DFT results

Crystal; Symmetry; System; Theory; Isochoric heat capacity [MJ/(m³ K)]
CaMg3(CO3)4; R32; at 300 K; r2SCAN meta-GGA; 2.49
Fe₂(C₂O₄)(HPO₄)₂·2H₂O; P-1; temp. 300 K; r2SCAN+U+rVV10; 2.24